When CaAg2SnPo4 [I-42m] is calculated with r2SCAN with spin-orbit coupling, the E_inv (r2SCAN, negative for inverted bands) is -0.25 eV.
When Na2CdSn [P6_3/mmc] is calculated with r2SCAN with spin-orbit coupling, the E_inv (r2SCAN, negative for inverted bands) is -0.09 eV.